formula & space group & functional & cell volume (Z = 1) [Å³] & volume per atom [Å³] \\
\hline
AuIrV₆ & #200 & r²SCAN+SOC & 110.0 & 13.75 \\